Computed values

C14H10FN3O (space group P-1, #2); r²SCAN+rVV10; convex hull distance ΔE_hull 272 meV atom⁻¹; cohesive energy 5.27 eV/atom; ρ 1.53 g/cm^3
BGO (bismuth germanate), O self-interstitial, under the most favorable growth conditions for the defect; r²SCAN with HSE06 band edges (remark: further charges may be stable); formation energy in the +1 charge state with the Fermi level at the valence band maximum 1.75 eV; formation energy in the 0 charge state with the Fermi level at the valence band maximum 2.56 eV; formation energy in the -1 charge state with the Fermi level at the valence band maximum 4.54 eV; formation energy in the -2 charge state with the Fermi level at the valence band maximum 6.28 eV
BaLa3In2 (space group Pm); DFT-r2SCAN; DOS at EF 0.58 per eV per atom
Tl2Ra3O6 (thallium radium oxide) (space group I4/mmm, #139); DFT-r2SCAN; reflectance trough wavelength 440 nm; reflectance at the local minimum of the reflection spectrum 15 %
In6TeSe2S3 (space group P3m1), -3% uniaxial strain along [11-20]; HSE06+D3; lattice parameter a 3.995 Å; lattice parameter c 25.74 Å; ρ 5.098 g/cm^3; average nearest-neighbor distance 2.599 Å; minimum first-shell distance around In 2.529 Å; longest center-to-vertex distance in the In coordination polyhedron 2.797 Å
platinum disulfide (PtS2) (space group Pbca, #61); r²SCAN+rVV10 shifted to the HSE06 gap; calculated optical absorption onset relative to Eg 0.78 eV; absorption threshold for vertical transitions at α = 10 μm⁻¹ 3.01 eV; α_dir(589 nm) 0.00 per μm; ideal solar cell efficiency for a 0.5 μm thick absorber with direct absorption only 7.2 %
La-Mg-Zn compound LaMg6Zn6 (space group Immm, #71); DFT-r2SCAN; ρ × λ (worst axis) 27.8 ×10⁻¹⁶ Ω m²
K2Ac2US6 (potassium actinium uranium sulfide) (space group C2/m, #12); r²SCAN+rVV10; U 5f electron count per atom (filled states) 2.9; band center ε_5f − E_VBM of occupied U states -0.80 eV; S 3p electron count per atom (filled states) 4.7; band center ε_3p − E_VBM of occupied S states -2.51 eV
Ca2MgB2O6 (space group C2/m, #12), temp. 600 K; DFT-r2SCAN; lattice contribution to the thermal conductivity 2.3 W m-1 K-1; isotopically pure lattice thermal conductivity 2.3 W m-1 K-1; lattice thermal conductivity at a grain size of 100 nm 2.1 W m-1 K-1; phonon thermal diffusivity Dph 0.66 mm²/s; CV per unit volume 3.45 MJ/(m³ K); heat-capacity-weighted mean anharmonic linewidth relative to frequency (%) 7.4
glassy Ge43Se40Si17; r²SCAN+rVV10 (remark: a learned potential made the glass; this method failed its lab check; its conductivities tend to be low); thermal conductivity (Allen-Feldman, 300 K) 0.226 W m-1 K-1; thermal diffusivity coefficient at 300 K 0.152 mm²/s
HfSnS4 (space group C2/c), sheet, 2 layers; rVV10; energy of cleavage 0.37 J/m^2
Ba2Sb (space group I4/mmm); r²SCAN+rVV10; bulk modulus 26 GPa